First-principles data

We ran Slack's formula on r2SCAN+U's elastic constants on Ba4CaLaFe6O16 (P4/mmm) and found that its κL (Slack, 300 K) is 5.6 W m-1 K-1.